Calculations on Y2Pd4ZnGa3 (No. 115) with DFT (r2SCAN) yield a reflectivity (450 nm) of 39 %, a reflectivity (550 nm) of 61 %, a reflectivity (633 nm) of 69 % and a reflectivity (650 nm) of 70 %.

Calculations on a neutral As-on-P antisite (site 6 of 6) in TaNb3AsP3 (Cm) (32-atom cell, from the pure elements) with DFT-LDA (remark: doubtful: it includes the strain energy of another functional's geometry) yield a defect formation energy of 0.71 eV.

Calculations on InSnVF6 (No. 1) with r2SCAN+U+rVV10 yield a C44 of 8.1 GPa, a C55 of 15.7 GPa, a C66 of 11.5 GPa, a C14 of 1.3 GPa, a C15 of -0.4 GPa and a C16 of 0.5 GPa.

Calculations on TiSe2 (No. 205) with r2SCAN+D3(BJ) yield a B0 of 96 GPa.